Calculated properties

With r²SCAN, we obtain for La3NiPt2Zn3 (P-62m) a states at the Fermi level per eV per atom of its element (La 5d) of 0.99, a states at the Fermi level per eV per atom of its element (La 4f) of 0.13, a states at the Fermi level per eV per atom of its element (Ni 3d) of 0.59, a states at the Fermi level per eV per atom of its element (Pt 5d) of 0.15 and a states at the Fermi level per eV per atom of its element (Zn 3d) of 0.008.

Calculations on HfZr$_6$Ti$_2$ (P6/mmm) with r²SCAN yield a states at the Fermi level per eV per atom of its element (Hf 5d) of 0.85, a states at the Fermi level per eV per atom of its element (Zr 4d) of 0.55 and a states at the Fermi level per eV per atom of its element (Ti 3d) of 1.50.

With r²SCAN, we obtain for MgCuZn$_{11}$ (C2/m) a states at the Fermi level per eV per atom of its element (Cu 3d) of 0.095 and a states at the Fermi level per eV per atom of its element (Zn 3d) of 0.009.

Calculations on Zr2TiInO (P4/mmm) with r²SCAN yield a states at the Fermi level per eV per atom of its element (Zr 4d) of 0.77, a states at the Fermi level per eV per atom of its element (Ti 3d) of 0.85, a states at the Fermi level per eV per atom of its element (In 5s) of 0.021, a states at the Fermi level per eV per atom of its element (In 5p) of 0.21 and a states at the Fermi level per eV per atom of its element (O 2p) of 0.068.

Calculations on CaLaSn$_6$ (P4/mmm) with r²SCAN yield a states at the Fermi level per eV per atom of its element (Ca 3d) of 0.21, a states at the Fermi level per eV per atom of its element (La 5d) of 0.43, a states at the Fermi level per eV per atom of its element (La 4f) of 0.18, a states at the Fermi level per eV per atom of its element (Sn 5s) of 0.068 and a states at the Fermi level per eV per atom of its element (Sn 5p) of 0.36.

Calculations on Ta$_6$RhPd (Pm-3) with r²SCAN yield a states at the Fermi level per eV per atom of its element (Ta 5d) of 0.62, a states at the Fermi level per eV per atom of its element (Rh 4d) of 0.42 and a states at the Fermi level per eV per atom of its element (Pd 4d) of 0.54.

With r²SCAN, we obtain for LaIrB (Cmce) a states at the Fermi level per eV per atom of its element (La 5d) of 0.63, a states at the Fermi level per eV per atom of its element (La 4f) of 0.080, a states at the Fermi level per eV per atom of its element (Ir 5d) of 0.25 and a states at the Fermi level per eV per atom of its element (B 2p) of 0.25.

Calculations on MgHfPt$_2$ (Fm-3m) with r²SCAN yield a states at the Fermi level per eV per atom of its element (Hf 5d) of 0.67 and a states at the Fermi level per eV per atom of its element (Pt 5d) of 0.28.

Calculations on V$_3$NiP$_2$ (Pm) with r²SCAN yield a states at the Fermi level per eV per atom of its element (V 3d) of 1.02, a states at the Fermi level per eV per atom of its element (Ni 3d) of 0.44 and a states at the Fermi level per eV per atom of its element (P 3p) of 0.083.

Calculations on Sc3P2Se (I4/mmm) with r²SCAN yield a states at the Fermi level per eV per atom of its element (Sc 3d) of 0.45, a states at the Fermi level per eV per atom of its element (P 3p) of 0.063 and a states at the Fermi level per eV per atom of its element (Se 4p) of 0.054.

With r²SCAN, we obtain for ZrTi$_3$Ni$_{12}$ (P4/mmm) a states at the Fermi level per eV per atom of its element (Zr 4d) of 0.12, a states at the Fermi level per eV per atom of its element (Ti 3d) of 0.38 and a states at the Fermi level per eV per atom of its element (Ni 3d) of 0.077.

Calculations on Tl$_3$Sc$_2$CrTe$_6$ (C2/m) with r2SCAN+rVV10 yield a states at the Fermi level per eV per atom of its element (Tl 6s) of 0.019, a states at the Fermi level per eV per atom of its element (Tl 6p) of 0.061, a states at the Fermi level per eV per atom of its element (Sc 3d) of 0.059, a states at the Fermi level per eV per atom of its element (Cr 3d) of 0.42, a states at the Fermi level per eV per atom of its element (Te 5s) of 0.011 and a states at the Fermi level per eV per atom of its element (Te 5p) of 0.074.

With r²SCAN, we obtain for NiPdAuZn (F-43m) a states at the Fermi level per eV per atom of its element (Ni 3d) of 1.04, a states at the Fermi level per eV per atom of its element (Pd 4d) of 0.29, a states at the Fermi level per eV per atom of its element (Au 5d) of 0.10 and a states at the Fermi level per eV per atom of its element (Zn 3d) of 0.006.

With r²SCAN, we obtain for Mn$_2$RuSe$_4$ (C2/m) a states at the Fermi level per eV per atom of its element (Mn 3d) of 0.19, a states at the Fermi level per eV per atom of its element (Ru 4d) of 0.57 and a states at the Fermi level per eV per atom of its element (Se 4p) of 0.31.

Calculations on Cu$_3$InTe$_4$ (P-4m2) with r2SCAN+rVV10 yield a states at the Fermi level per eV per atom of its element (Cu 3d) of 0.32, a states at the Fermi level per eV per atom of its element (In 5s) of 0.029, a states at the Fermi level per eV per atom of its element (In 5p) of 0.052, a states at the Fermi level per eV per atom of its element (Te 5s) of 0.014 and a states at the Fermi level per eV per atom of its element (Te 5p) of 0.57.

Calculations on BaLaPt$_2$ (P4/mmm) with r²SCAN yield a states at the Fermi level per eV per atom of its element (Ba 5d) of 0.53, a states at the Fermi level per eV per atom of its element (La 5d) of 0.70, a states at the Fermi level per eV per atom of its element (La 4f) of 0.059 and a states at the Fermi level per eV per atom of its element (Pt 5d) of 0.13.

Calculations on Ca$_4$Zn (I4/mmm) with r²SCAN yield a states at the Fermi level per eV per atom of its element (Ca 3d) of 0.87 and a states at the Fermi level per eV per atom of its element (Zn 3d) of 0.007.

Calculations on CaNi4B (P6/mmm) with r²SCAN yield a states at the Fermi level per eV per atom of its element (Ca 3d) of 0.13, a states at the Fermi level per eV per atom of its element (Ni 3d) of 0.61 and a states at the Fermi level per eV per atom of its element (B 2p) of 0.18.

Calculations on Ni$_3$Rh$_3$Zn (R-3) with r²SCAN yield a states at the Fermi level per eV per atom of its element (Ni 3d) of 0.84, a states at the Fermi level per eV per atom of its element (Rh 4d) of 1.02 and a states at the Fermi level per eV per atom of its element (Zn 3d) of 0.019.

With r²SCAN, we obtain for Ti2CrRu (P4/mmm) a states at the Fermi level per eV per atom of its element (Ti 3d) of 0.79, a states at the Fermi level per eV per atom of its element (Cr 3d) of 1.32 and a states at the Fermi level per eV per atom of its element (Ru 4d) of 0.23.

Calculations on Pd$_{12}$CuAu$_3$ (P4/mmm) with r²SCAN yield a states at the Fermi level per eV per atom of its element (Pd 4d) of 1.27, a states at the Fermi level per eV per atom of its element (Cu 3d) of 0.15 and a states at the Fermi level per eV per atom of its element (Au 5d) of 0.17.

With r²SCAN, we obtain for Rh3Al (I4/mmm) a states at the Fermi level per eV per atom of its element (Rh 4d) of 0.74 and a states at the Fermi level per eV per atom of its element (Al 3p) of 0.15.

Calculations on Pd$_5$Te (Cmmm) with r²SCAN yield a states at the Fermi level per eV per atom of its element (Pd 4d) of 0.54, a states at the Fermi level per eV per atom of its element (Te 5s) of 0.071 and a states at the Fermi level per eV per atom of its element (Te 5p) of 0.53.

Calculations on Ti$_3$SbS$_8$ (R-3m) with r2SCAN+rVV10 yield a states at the Fermi level per eV per atom of its element (Ti 3d) of 0.55, a states at the Fermi level per eV per atom of its element (Sb 5s) of 0.42, a states at the Fermi level per eV per atom of its element (Sb 5p) of 0.024 and a states at the Fermi level per eV per atom of its element (S 3p) of 0.12.

Calculations on Ti$_2$SbSe$_6$ (C2/m) with r2SCAN+rVV10 yield a states at the Fermi level per eV per atom of its element (Ti 3d) of 0.40, a states at the Fermi level per eV per atom of its element (Sb 5s) of 0.27, a states at the Fermi level per eV per atom of its element (Sb 5p) of 0.023 and a states at the Fermi level per eV per atom of its element (Se 4p) of 0.17.

Calculations on ScNiRhZn (F-43m) with r²SCAN yield a states at the Fermi level per eV per atom of its element (Sc 3d) of 0.40, a states at the Fermi level per eV per atom of its element (Ni 3d) of 0.53, a states at the Fermi level per eV per atom of its element (Rh 4d) of 0.32 and a states at the Fermi level per eV per atom of its element (Zn 3d) of 0.008.

With r²SCAN, we obtain for Cu$_2$Cr$_3$AsS$_8$ (R-3m) a states at the Fermi level per eV per atom of its element (Cu 3d) of 0.59, a states at the Fermi level per eV per atom of its element (Cr 3d) of 0.28, a states at the Fermi level per eV per atom of its element (As 4s) of 0.16, a states at the Fermi level per eV per atom of its element (As 4p) of 0.052 and a states at the Fermi level per eV per atom of its element (S 3p) of 0.39.

With r²SCAN, we obtain for Y$_2$RuPdGa$_4$ (Amm2) a states at the Fermi level per eV per atom of its element (Y 4d) of 0.82, a states at the Fermi level per eV per atom of its element (Ru 4d) of 1.30, a states at the Fermi level per eV per atom of its element (Pd 4d) of 0.21, a states at the Fermi level per eV per atom of its element (Ga 4s) of 0.047 and a states at the Fermi level per eV per atom of its element (Ga 4p) of 0.45.

Calculations on TiPt$_3$Ga (C2/c) with r²SCAN yield a states at the Fermi level per eV per atom of its element (Ti 3d) of 0.76, a states at the Fermi level per eV per atom of its element (Pt 5d) of 0.22, a states at the Fermi level per eV per atom of its element (Ga 4s) of 0.026 and a states at the Fermi level per eV per atom of its element (Ga 4p) of 0.23.

With r²SCAN, we obtain for BaMg$_4$Ag$_2$ (R-3m) a states at the Fermi level per eV per atom of its element (Ba 5d) of 1.02 and a states at the Fermi level per eV per atom of its element (Ag 4d) of 0.029.

With r2SCAN+rVV10, we obtain for Zr$_2$InBi$_2$ (P4/mbm) a states at the Fermi level per eV per atom of its element (Zr 4d) of 0.89, a states at the Fermi level per eV per atom of its element (In 5s) of 0.014, a states at the Fermi level per eV per atom of its element (In 5p) of 0.48, a states at the Fermi level per eV per atom of its element (Bi 6s) of 0.014 and a states at the Fermi level per eV per atom of its element (Bi 6p) of 0.16.

With r²SCAN, we obtain for Ca2Cu4GeP3 (P-4m2) a states at the Fermi level per eV per atom of its element (Ca 3d) of 0.16, a states at the Fermi level per eV per atom of its element (Cu 3d) of 0.18, a states at the Fermi level per eV per atom of its element (Ge 4s) of 0.11, a states at the Fermi level per eV per atom of its element (Ge 4p) of 0.39 and a states at the Fermi level per eV per atom of its element (P 3p) of 0.42.